Calculated properties

According to HSE06, Na<sub>2</sub>HfS<sub>3</sub> (space group C2/c, monoclinic) has a width of the stable potential window against sodium of 1.92 V.